Crystal & Space group & Case & Theory & Remark & Result \\
\hline
CsH2N & - & slab model of the (110) surface, thickness: approx. 10 Å, indexing: ordered cell & HSE12 & - & computed minimum direct band gap 3.088 eV \\
Rh6ScSi4 & P-6m2, no. 187 & - & r2SCAN & - & principal component of the electric field gradient at the scandium site -2.11 ×10²¹ V/m²; electric field gradient asymmetry η at the scandium nucleus 0.00; magnitude of the Sc quadrupole coupling constant 11.2 MHz; max. NQR freq. (Sc) 2.41 MHz \\
amorphous Ta59Sc23Ti13La5 oxide & - & - & r²SCAN+rVV10 & a learned potential made the glass & electronic contribution to the dielectric constant 4.48; static permittivity εs 21.0 \\
CdAg2SiTeSe3 & Cm, no. 8 & V(Cd), under the most favorable growth conditions for the defect & r²SCAN+rVV10 with HSE06 band edges & - & defect formation energy of the +2 charge state for EF at the valence band edge 1.74 eV; defect formation energy of the 0 charge state for EF at the valence band edge 1.19 eV; defect formation energy of the -1 charge state for EF at the valence band edge 1.46 eV; defect formation energy of the -2 charge state for EF at the valence band edge 1.80 eV \\
pyrochlore lutetium stannate & - & N(O), on the 48f position with (x, y, z) = (0.41, 0.12, 0.12) & r²SCAN with HSE06 band edges & - & no. of unpaired electrons for defect charge +2 1; no. of unpaired electrons for defect charge +1 2; no. of unpaired electrons for defect charge 0 1; no. of unpaired electrons for defect charge -1 0.00 \\
In4CuAg3Te8 & P-4, no. 81 & - & HSE06 & - & computed electronic band gap 0.99 eV \\
FeUAs2 & P4/nmm, no. 129 & uniaxial strain ε = +2% along [100] & LDA & - & DOS within ~0.2 eV of EF 1.562 states/eV per atom; largest atomic spin magnetic moment 0.000 μ_B \\
Tb3NTe3 & P2_1/c, no. 14 & - & r²SCAN+rVV10 & - & number of 5d electrons per terbium atom in filled states 1.8; terbium 5d band centre (filled states only, valence band top at zero) -2.75 eV; number of 2p electrons per nitrogen atom in filled states 4.0; nitrogen 2p band centre (filled states only, valence band top at zero) -2.66 eV; number of 5s electrons per tellurium atom in filled states 1.7; tellurium 5s band centre (filled states only, valence band top at zero) -10.62 eV \\